Calculated properties

MACE-MPA-0 (machine-learned potential) gives Cu3InSe6 (Cmmm, #65) a cell volume V (Z = 2) of 437.2 Å³ and a volume per atom of 21.86 Å³.
r2SCAN meta-GGA predicts that SrMg4In8 (I4/mmm) has a cell volume V of 656.0 Å³ and a number of atoms in the cell of 26.
SevenNet-l3i5 (machine-learned potential) predicts that BeZnGe2Sb4 (I-4) has a cell volume V (16 atoms) of 431.8 Å³.
MACE-MPA-0 (machine-learned potential) predicts that KTlCr2F6 (Fm-3m, #225) (remark: doubtful: this method may have relaxed the cell to another structure than the given one) has a cell volume V of 623.6 Å³, a number of atoms in the cell of 40 and a volume per atom of 15.59 Å³.
DFT (PBEsol) predicts that CsI3 (Pnma, #62) has a cell volume V (Z = 4) of 743.9 Å³ and a volume per atom of 46.49 Å³.
r2SCAN+rVV10 gives In2SiTe5 (P-3m1, #164) a cell volume V (8 atoms) of 259.5 Å³.
r2SCAN meta-GGA predicts that TiTa4VW4 (R-3m, #166) has a cell volume V (hexagonal axes) of 494.4 Å³, a number of formula units Z of 3 and a volume per atom of 16.48 Å³.
DFT (PBEsol) predicts that In2PAs (P-4m2) has a cell volume V of 106.5 Å³, a number of formula units Z of 1 and a volume per atom of 26.63 Å³.
rev-vdW-DF2 predicts that N (P42/mnm, #136) (remark: doubtful) has a cell volume V (4 atoms) of 81.59 Å³ and a volume per atom of 20.40 Å³.
r2SCAN meta-GGA gives RhSn11Ge3SbO32 (Fmm2, #42) a cell volume V (192 atoms) of 2198 Å³.
DFT (PBEsol) predicts that BeMgCd2Te4 (P-42m, #111) has a cell volume V of 244.1 Å³ and a number of formula units Z of 1.
r2SCAN meta-GGA gives NbCr4C3 (R-3m, #166) a cell volume V (hexagonal axes) of 267.8 Å³ and a number of formula units Z of 3.
DFT (PBEsol) predicts that SiC (Imm2, #44) has a cell volume V (20 atoms) of 210.3 Å³.
DFT-LDA predicts that YAuZnAl2 (I4mm, #107) has a cell volume V of 181.7 Å³ and a number of formula units Z of 2.
rev-vdW-DF2 predicts that WTiS3Te (P3m1) has a cell volume V of 120.6 Å³ and a number of formula units Z of 1.
SevenNet-0 (machine-learned potential) gives Ba2FeMoO6 (I4/mmm, #139) a cell volume V of 281.8 Å³ and a number of formula units Z of 2.